Computed values

NaLaS2 (space group I41/amd) / r2SCAN meta-GGA / total spin moment 0.00 μB per formula unit